Calculated properties

ScMnGe [#62]
functional: r2SCAN
remark: not the ground state
density of states within about 0.4 eV of the Fermi level: 0.627 states/eV per atom
spin polarisation near the Fermi level: -33.92 %
shear modulus (Hill average): 66.95 GPa
Young's modulus (Hill average): 161.1 GPa
largest spin moment on one atom: 3.831 μB
energy relative to the P-62m structure: 3.73 meV/atom

epsilon-Fe5Al8, Co substituting for Fe (12-fold site), 1 of 10 replaced
functional: SOGGA11
density of states within about 0.4 eV of the Fermi level: 0.625 states/eV per atom
spin polarisation near the Fermi level: -47.54 %
net spin moment of the cell: 13.08 μB
largest spin moment on one atom: 1.738 μB

Co3Cu3S8 [R-3m], Ni substituting for Cu (6-fold site), 1 in 6
functional: r2SCAN
density of states within about 0.4 eV of the Fermi level: 0.455 states/eV per atom

NbIr [P4/mmm], Pd substituting for Nb, 1 in 16
functional: rMS-RPBEl
density of states within about 0.4 eV of the Fermi level: 0.760 states/eV per atom